DFT results

When KCo₂Ge₂ in I4/mmm, no. 139 is calculated with r²SCAN, the shear modulus is 26 GPa and the Young's modulus is 51 GPa.